Calculated properties

Pt3SiGe (Cmcm) by WC (remark: doubtful: it includes the strain energy of another functional's geometry) => ΔH_mix relative to Pt3Ge2 (Cmcm) and Pt3Si2 (Cmcm) -13.43 meV atom⁻¹